Computed values

crystal; symmetry; method; remark; energy of mixing ΔE_mix (reference states: Zr3TaC and Ge3TaC, both in space group Pm-3m) [meV atom⁻¹]
Zr3Ge3Ta2C2; Fmmm; HSE06; doubtful: the cell and its end members may not have kept one structure; -126.4